First-principles data

formula	space group	theory	result
RuO2 (110) [P42/mnm] grown on Na2PtO2 (010) [Immm]	-	r2SCAN+rVV10	shortest interatomic distance across the interface 2.20 angstrom; interface dipole (ID) 1.72 eV
CsHg2VCl8	P-1	HSE06	calculated smallest direct band-gap energy Eg,dir 3.01 eV; bandgap calculated with spin–orbit coupling (SOC) 3.01 eV